r2SCAN + SOC run on InO (space group I4/mmm), holes finished: Seebeck coefficient at 600 K (doping 1e+18 per cm³) = 608 μV/K, Seebeck coefficient at 600 K (doping 1e+19 per cm³) = 410 μV/K, Seebeck coefficient at 600 K (doping 1e+20 per cm³) = 218 μV/K, Seebeck coefficient at 600 K (doping 1e+21 per cm³) = 67 μV/K
r2SCAN + SOC run on AgTaF6 (silver hexafluorotantalate) (space group P42/mcm, No. 132), hole-type charge carriers (remark: The holes are so heavy that they may hop rather than move in bands, which the calculation assumes) finished: Seebeck coefficient at 600 K (doping 1e+18 per cm³) = 827 μV/K, Seebeck coefficient at 600 K (doping 1e+19 per cm³) = 628 μV/K, Seebeck coefficient at 600 K (doping 1e+20 per cm³) = 430 μV/K, Seebeck coefficient at 600 K (doping 1e+21 per cm³) = 230 μV/K
HSE06 + SOC run on CaSn4Se5 (space group Immm, No. 71), hole-type charge carriers finished: Seebeck coefficient at 600 K (doping 1e+18 per cm³) = 158 μV/K, Seebeck coefficient at 600 K (doping 1e+19 per cm³) = 206 μV/K, Seebeck coefficient at 600 K (doping 1e+20 per cm³) = 109 μV/K
HSE06 + SOC run on SrGaNbO5 (space group C2/c), holes finished: Seebeck coefficient at 600 K (doping 1e+18 per cm³) = 772 μV/K, Seebeck coefficient at 600 K (doping 1e+19 per cm³) = 574 μV/K, Seebeck coefficient at 600 K (doping 1e+20 per cm³) = 376 μV/K, Seebeck coefficient at 600 K (doping 1e+21 per cm³) = 182 μV/K
r2SCAN + SOC run on RbAuO2 (space group Cmcm, No. 63), CB electrons finished: Seebeck coefficient at 600 K (doping 1e+18 per cm³) = -747 μV/K, Seebeck coefficient at 600 K (doping 1e+19 per cm³) = -549 μV/K, Seebeck coefficient at 600 K (doping 1e+20 per cm³) = -353 μV/K, Seebeck coefficient at 600 K (doping 1e+21 per cm³) = -175 μV/K
HSE06 + SOC run on Sr2InF7 (space group P21/c, No. 14), CB electrons finished: Seebeck coefficient at 600 K (doping 1e+18 per cm³) = -512 μV/K, Seebeck coefficient at 600 K (doping 1e+19 per cm³) = -316 μV/K, Seebeck coefficient at 600 K (doping 1e+20 per cm³) = -140 μV/K
r2SCAN + SOC run on LaAsO3 (space group P21/m), holes finished: Seebeck coefficient at 600 K (doping 1e+18 per cm³) = 702 μV/K, Seebeck coefficient at 600 K (doping 1e+19 per cm³) = 504 μV/K, Seebeck coefficient at 600 K (doping 1e+20 per cm³) = 309 μV/K, Seebeck coefficient at 600 K (doping 1e+21 per cm³) = 139 μV/K
r2SCAN + SOC run on monoclinic Pt3Si, hole-type charge carriers (remark: The undoped crystal's own electrons and holes change the coefficient by 10 μV/K or more up to 10²¹ per cm³ at 300 K, up to 10²¹ at 600 K and up to 10²¹ at 900 K, and the second set's often at heavier doping and lower temperature too. Those values hang on the overlap, and on giving electrons and holes the same relaxation time) finished: Seebeck coefficient at 600 K (doping 1e+18 per cm³) = 13 μV/K, Seebeck coefficient at 600 K (doping 1e+19 per cm³) = 13 μV/K, Seebeck coefficient at 600 K (doping 1e+20 per cm³) = 17 μV/K, Seebeck coefficient at 600 K (doping 1e+21 per cm³) = 45 μV/K
HSE06 + SOC run on Ca2P2O7 (dicalcium diphosphate) (space group P21/c, No. 14), hole-type charge carriers (remark: The holes are so heavy that they may hop rather than move in bands, which the calculation assumes) finished: Seebeck coefficient at 600 K (doping 1e+18 per cm³) = 809 μV/K, Seebeck coefficient at 600 K (doping 1e+19 per cm³) = 610 μV/K, Seebeck coefficient at 600 K (doping 1e+20 per cm³) = 412 μV/K, Seebeck coefficient at 600 K (doping 1e+21 per cm³) = 212 μV/K
r2SCAN + SOC run on AgGa(SO4)2 (space group C2/m, No. 12), hole-type charge carriers (remark: The holes are so heavy that they may hop rather than move in bands, which the calculation assumes) finished: Seebeck coefficient at 600 K (doping 1e+18 per cm³) = 810 μV/K, Seebeck coefficient at 600 K (doping 1e+19 per cm³) = 612 μV/K, Seebeck coefficient at 600 K (doping 1e+20 per cm³) = 413 μV/K, Seebeck coefficient at 600 K (doping 1e+21 per cm³) = 211 μV/K
HSE06 + SOC run on Zr2TiSnO8 (space group P2, No. 3), hole-type charge carriers finished: Seebeck coefficient at 600 K (doping 1e+18 per cm³) = 810 μV/K, Seebeck coefficient at 600 K (doping 1e+19 per cm³) = 612 μV/K, Seebeck coefficient at 600 K (doping 1e+20 per cm³) = 415 μV/K, Seebeck coefficient at 600 K (doping 1e+21 per cm³) = 225 μV/K
HSE06 + SOC run on SrSnS2 (space group P21/c), holes finished: Seebeck coefficient at 600 K (doping 1e+18 per cm³) = 499 μV/K, Seebeck coefficient at 600 K (doping 1e+19 per cm³) = 304 μV/K, Seebeck coefficient at 600 K (doping 1e+20 per cm³) = 137 μV/K, Seebeck coefficient at 600 K (doping 1e+21 per cm³) = 64 μV/K